We ran r²SCAN+rVV10 on the (11-20) facet of ordered Cd0.5Zn0.5Se [R3m] (top layer CdZnSe2, then CdZnSe2) and found that its surface formation energy is 0.45 J m-2.
When the (10-10) facet of NbAl2 [P6_3/mmc] is calculated with r²SCAN, the surface formation energy is 1.43 J m-2.
When the (-111) facet of Tl2Ba5Mn5(SO4)12 [P1] is calculated with r²SCAN+U (remark: may be polar), the surface formation energy is 0.43 J m-2.
When the (210) surface of ScRhTe [F-43m] is calculated with r²SCAN+rVV10, the surface formation energy is 1.44 J m-2.
When the (110) facet of molybdenum dioxide [Fm-3m] (slab thickness = 8.7 Å) is calculated with r²SCAN (remark: doubtful: two programs disagree under PBEsol), the surface formation energy is 1.80 J m-2.
We ran r²SCAN on the (110) facet of Hf7SiO16 [P1] and found that its surface formation energy is 1.41 J m-2.
We ran BEEF-vdW on the (100) facet of TiCoAl [I4mm] (slab thickness = 4.2 Å) (remark: doubtful: it includes the strain energy of another functional's geometry) and found that its surface formation energy is 2.37 J m-2.
We ran r²SCAN on the (110) facet of CuZn2AlSe4 [I-42m] and found that its surface formation energy is 0.47 J m-2.
When the (11-1) facet of silver tantalate [C2/c] is calculated with r²SCAN, the surface formation energy is 0.81 J m-2.
We ran r²SCAN on the (10-10) facet of IrGa2 [P-62m] (slab thickness = 18.4 Å) and found that its surface formation energy is 1.41 J m-2.
We ran r²SCAN+rVV10 on the (001) facet of K3NbS4 [Pnma] (top layer KS, then 2 S, Nb and 2 K) and found that its surface formation energy is 0.43 J m-2.
When the (011) facet of thorium diselenide [Pnma] (top layer Se, then Se and Th) is calculated with r²SCAN+rVV10, the surface formation energy is 0.75 J m-2.
We ran r²SCAN on the (0001) facet of Ca3SnSe4 [R-3m] and found that its surface formation energy is 0.23 J m-2.
When the (31-1) facet of FePd13 [C2/m] is calculated with r²SCAN, the surface formation energy is 1.65 J m-2.
We ran r²SCAN+D4 on the (0001) facet of Sb4As2Te3 [P-3m1] and found that its surface formation energy is 0.18 J m-2.
We ran r²SCAN on the (010) facet of Mn3Ni2RhP3 [Amm2] (top layer Mn, then P) and found that its surface formation energy is 1.51 J m-2.
When the (100) facet of Ta2NbMo5 [I4/mmm] (slab thickness = 9.0 Å) is calculated with GGA-PBEsol, the surface formation energy is 3.01 J m-2.
When the (101) facet of HfAl2Ge [I4/mmm] is calculated with r²SCAN, the surface formation energy is 1.34 J m-2.
When the (2-1-12) facet of Zr6N [P-31m] is calculated with r²SCAN, the surface formation energy is 1.93 J m-2.
We ran r²SCAN on the (010) facet of TbAgGa2 [Cmcm] and found that its surface formation energy is 0.94 J m-2.
We ran r²SCAN on the (021) facet of CoNi4Cu [Pmmm] and found that its surface formation energy is 2.25 J m-2.
We ran r²SCAN+rVV10 on the (11-20) facet of ZnAlSbTe [P3m1] and found that its surface formation energy is 0.61 J m-2.
We ran LAK on the (100) surface of ZrSe2 [Pca21] (13.3 Å film) (remark: doubtful: it includes the strain energy of another functional's geometry) and found that its surface formation energy is 0.76 J m-2.
When the (11-20) facet of TlNiGaF6 [P312] (slab thickness = 10.4 Å) is calculated with r²SCAN+rVV10 (remark: doubtful: it includes the strain energy of another functional's geometry), the surface formation energy is 0.62 J m-2.
We ran r²SCAN on the (31-3) facet of Li5Mg2Ag5 [C2/m] and found that its surface formation energy is 0.75 J m-2.
We ran r²SCAN on the (116) facet of Fe7Ge [I4/mmm] and found that its surface formation energy is 2.18 J m-2.
We ran r²SCAN on the (010) surface of SiB3 [Imma] (remark: may be polar) and found that its surface formation energy is 2.13 J m-2.
When the (11-20) facet of Li3V2Sb4 [P6_3/mmc] is calculated with GGA-PBEsol, the surface formation energy is 0.88 J m-2.
When the (010) facet of Ti3MoC4 [C2/m] (slab thickness = 7.6 Å) is calculated with GGA-PBEsol, the surface formation energy is 3.59 J m-2.
We ran r²SCAN+rVV10 on the (001) surface of BiTeBr [Pmmn] and found that its surface formation energy is 0.12 J m-2.
We ran r²SCAN on the (001) facet of KNa3Li12Si4O16 [I4/m] and found that its surface formation energy is 0.81 J m-2.
We ran r²SCAN on the (001) facet of Zn2SiS4 [I-4] (remark: may be polar) and found that its surface formation energy is 1.26 J m-2.